crystal	theory	remark	Allen-Feldman thermal conductivity (600 K) [W/(m K)]
amorphous Sn₀.₆₉Zn₀.₂₅Ga₀.₀₆O₁.₇₂	r2SCAN+rVV10	a learned potential made the glass; this method failed its lab check; its conductivities tend to be low	0.947